DFT results

[r2SCAN+rVV10] film of Rb2Se (110) (Fm-3m) on BaTiO3 (11-20) (R3m): interface separation energy = 0.79 J/m^2, shortest interatomic distance across the interface = 2.78 angstrom, interface dipole Δ = -1.08 eV
[r2SCAN+rVV10] film of RuO2 (110) (P42/mnm) on CuPN2 (101) (I-42d) (remark: this method failed a lab check: work of separation): interface separation energy = 1.26 J/m^2
[r2SCAN+rVV10] R-3m Sb2Te3(0001) on Pna21 MgSiN2(010): interface separation energy = 0.391 J/m^2, shortest interatomic distance across the interface = 2.98 angstrom, interface dipole Δ = -0.202 eV
[r2SCAN+rVV10] P63/mmc CuS(0001) on Cmcm Ca3VN3(010) (remark: this method failed a lab check: work of separation): interface separation energy = 1.45 J/m^2
[r2SCAN+rVV10] R-3m BaGeF6(01-12) on R-3m LaSb5O12(10-14): interface separation energy = 0.666 J/m^2, shortest interatomic distance across the interface = 2.26 angstrom, interface dipole Δ = -1.21 eV
[r2SCAN+rVV10] P63/mmc Ta2GaC(0001) on R-3c LaCuO3(11-20): interface separation energy = 6.33 J/m^2, shortest interatomic distance across the interface = 1.91 angstrom, contact potential across the interface = -0.923 eV
[r2SCAN+rVV10] film of Ag (100) (Fm-3m) on InGaSb2 (001) (P-4m2) [zincblende (100)] (remark: this method failed a lab check: work of separation): interface separation energy = 1.19 J/m^2
[r2SCAN+rVV10] film of Ni3S2 (21-31) (R32) on Te4O9 (0001) (R-3) (remark: this method failed a lab check: work of separation): interface separation energy = 0.28 J/m^2
[r2SCAN+rVV10] Fd-3m MgAl2O4(111) on Cmcm Ta3N5(110): interface separation energy = 2.22 J/m^2, shortest interatomic distance across the interface = 1.85 angstrom, interface dipole Δ = -2.67 eV
[r2SCAN+rVV10] film of CuInS2 (110) (I-42d) on Sb2S3 (100) (Pnma): interface separation energy = 0.36 J/m^2, shortest interatomic distance across the interface = 2.91 angstrom, interface dipole Δ = 0.65 eV
[r2SCAN+rVV10] film of ScPt3 (111) (Pm-3m) on Ru (0001) (P63/mmc): interface separation energy = 4.87 J/m^2, shortest interatomic distance across the interface = 2.76 angstrom, contact potential across the interface = -0.170 eV
[r2SCAN+rVV10] C2/m HgCdO2(11-1) on I-42d CuGaSe2(110): interface separation energy = 0.714 J/m^2, shortest interatomic distance across the interface = 1.91 angstrom, interface dipole Δ = -0.500 eV
[r2SCAN+rVV10] film of PtO2 (100) (Pnnm) on Ge (110) (Fd-3m): interface separation energy = 3.13 J/m^2, shortest interatomic distance across the interface = 1.81 angstrom, interface dipole Δ = 2.01 eV
[r2SCAN+rVV10] film of ZnRh2O4 (100) (Fd-3m) on SnSe (010) (Cmcm): interface separation energy = 1.64 J/m^2, shortest interatomic distance across the interface = 2.04 angstrom, interface dipole Δ = 0.75 eV
[r2SCAN+rVV10] film of Ba2TiSi2O8 (100) (P4bm) on B6O (10-11) (R-3m): interface separation energy = 1.57 J/m^2, shortest interatomic distance across the interface = 1.39 angstrom, interface dipole Δ = -2.16 eV
[r2SCAN+rVV10] film of ThTe (100) (Pm-3m) on ZrO2 (100) (P42/nmc) (remark: this method failed a lab check: work of separation): interface separation energy = 2.10 J/m^2
[r2SCAN+rVV10] film of Hf5Ge3 (10-10) (P63/mcm) on Co2FeSi (110) (Fm-3m): interface separation energy = 4.01 J/m^2, shortest interatomic distance across the interface = 2.52 angstrom, contact potential across the interface = -1.23 eV
[r2SCAN+rVV10] Fm-3m Ag(111) on Pnma GeS(001), fit 3 (remark: this method failed a lab check: work of separation): interface separation energy = 0.627 J/m^2
[r2SCAN+rVV10] film of ZnS (110) (F-43m) on CuCl (110) (F-43m): interface separation energy = 0.869 J/m^2, shortest interatomic distance across the interface = 2.18 angstrom, interface dipole Δ = -0.0461 eV
[r2SCAN+rVV10] film of Zr5Te4 (110) (I4/m) on InGaZnO4 (11-20) (R3m) (remark: this method failed a lab check: work of separation): interface separation energy = 1.29 J/m^2
[r2SCAN+rVV10] F-43m AlP(110) on P63/mmc WSe2(0001): interface separation energy = 0.24 J/m^2, shortest interatomic distance across the interface = 3.43 angstrom, interface dipole Δ = 0.06 eV
[r2SCAN+rVV10] film of GeTe (110) (Fm-3m) on BaZnF4 (010) (Cmc21): interface separation energy = 0.37 J/m^2, shortest interatomic distance across the interface = 3.20 angstrom, interface dipole Δ = 0.10 eV
[r2SCAN+rVV10] film of Hf2Ge (211) (I4/mcm) on ScAs (100) (Fm-3m): interface separation energy = 1.97 J/m^2, shortest interatomic distance across the interface = 2.52 angstrom, contact potential across the interface = -0.0450 eV
[r2SCAN+rVV10] Im-3m W(110) on Fd-3m TiW(110) [bcc (110)]: interface separation energy = 6.94 J/m^2, shortest interatomic distance across the interface = 2.72 angstrom, contact potential across the interface = 0.313 eV
[r2SCAN+rVV10] film of In (110) (I4/mmm) on SmRh (110) (Pm-3m), lattice match 2: interface separation energy = 2.11 J/m^2, shortest interatomic distance across the interface = 2.63 angstrom, contact potential across the interface = 0.617 eV
[r2SCAN+rVV10] film of TaC (100) (Fm-3m) on ZrSiO4 (100) (I41/amd) (remark: this method failed a lab check: work of separation): interface separation energy = 1.09 J/m^2
[r2SCAN+rVV10] film of TmNiSb (100) (F-43m) on Ge (100) (Fd-3m): interface separation energy = 1.79 J/m^2, shortest interatomic distance across the interface = 2.23 angstrom, interface dipole Δ = -0.694 eV
[r2SCAN+rVV10] R-3m RbTmO2(10-14) on Pnma LaScO3(111), fit 2: interface separation energy = 1.07 J/m^2, shortest interatomic distance across the interface = 2.10 angstrom, interface dipole Δ = -0.880 eV
[r2SCAN+rVV10] film of CdZnTe2 (100) (P-4m2) [zincblende (110)] on HgCdTe2 (100) (P-4m2) [zincblende (110)], lattice match 3: interface separation work (W_sep) = 0.78 J/m^2, shortest interatomic distance across the interface = 2.64 angstrom, interface dipole Δ = 0.22 eV
[r2SCAN+rVV10] film of GaPO4 (0001) (P3121) on MoSe2 (0001) (P63/mmc): interface separation energy = 0.273 J/m^2, shortest interatomic distance across the interface = 2.71 angstrom, interface dipole Δ = 0.992 eV
[r2SCAN+rVV10] film of Ga (001) (Cmce) on LaCd (110) (Pm-3m): interface separation energy = 1.98 J/m^2, shortest interatomic distance across the interface = 2.70 angstrom, contact potential across the interface = 0.988 eV
[r2SCAN+rVV10] film of Pt (111) (Fm-3m) on Hf2N2S (0001) (P-3m1), lattice match 2 (remark: this method failed a lab check: work of separation): interface separation energy = 2.32 J/m^2